DFT results

1. Fe₇B₃ (P6₃mc): DFT (PBE) maximum local magnetic moment 1.94 μB, magnetic polarization J 1.60 T, magnitude of the spin polarization at the Fermi level 41 %, energy by which FM order is favored over the best competing order 87 meV per magnetic atom
2. α-NaAlO₂: DFT (PBEsol) density ρ 3.584 g/cm3, nearest-neighbor distance averaged over all atoms 2.040 Å, length of lattice vector a 2.875 Å, lattice parameter c 15.92 Å, mean bond length between the Na site and its 6 nearest neighbours 2.339 Å [measured: density 3.61 g/cm³ (α-NaFeO2 type, high-pressure form, synthesised at 110 kbar and 900 C), a = 2.868, c = 15.88 Å (α-NaFeO2 type)]